Computed values

Crystal, Space group, System, measured, Functional, Remark, Result
thallium neptunium titanium telluride Tl3NpTi2Te6, "C2/m, no. 12", -, -, r2SCAN+rVV10, -, Te 5p PDOS at E_F (states/eV/Te atom) 0.004
Hg2Zn4S3Se3, "P3m1, no. 156", -2% uniaxial strain parallel to [0001], -, PET-OMAD-S (machine-learned potential), without LO-TO splitting, top zone-centre optical mode 332 cm-1
monolayer In2Se3-tet stacked on monolayer ZrNI, -, -, -, HSE06 with r2SCAN's spin-orbit shift, -, theoretical band gap E_g of ZrNI 1.17 eV; theoretical band gap E_g of In2Se3-tet 1.50 eV
L12 Cu3Au, Pm-3m, -, "C11 190.7 GPa (fcc, single crystal, ordered), C12 138.3 GPa (fcc, single crystal, ordered); Cu3Au (fcc, Fm-3m): Young's modulus 114.74 GPa (polycrystal)", r²SCAN, -, isotropic modulus of rigidity 51.5 GPa; polycrystalline Young's modulus E 140 GPa; ν (polycrystalline) 0.356; elastic stiffness coefficient c11 201 GPa; elastic stiffness coefficient c12 141 GPa; elastic stiffness coefficient c13 141 GPa
intermetallic Ce3Co2Zn2, "C2/m, no. 12", cell parameters taken from La3Co2Zn2, -, GGA-PBEsol, -, spin polarization near the Fermi level 23.35 %; largest atomic spin magnetic moment 0.495 μ_B
beryllium cadmium telluride BeCd2Te3, "P3m1, no. 156", (0001)-plane biaxial strain: -2.4%, -, HSE, -, "theoretical direct gap E_g,dir 1.760 eV"
intermetallic YZnGa, "P63/mmc, no. 194", "(10-10)-oriented surface, terminated by ZnGa over 2 Y", -, r²SCAN, -, E_vac − E_F 4.9 eV
ZnInGaTe2Se2, "C2, no. 5", hole-type charge carriers, -, HSE06 + spin-orbit coupling, -, peak relaxation-time-normalized power factor at 300 K with S at least 100 μV K⁻¹ in absolute value 3.6 ×10¹⁰ W/(m K² s); peak relaxation-time-normalized power factor at 600 K with S at least 100 μV K⁻¹ in absolute value 22 ×10¹⁰ W/(m K² s)